Simulation summary

r²SCANh gives La24In7GaO48 in Cm, monoclinic a unit cell volume of 2610 Å³ and a number of formula units Z of 2.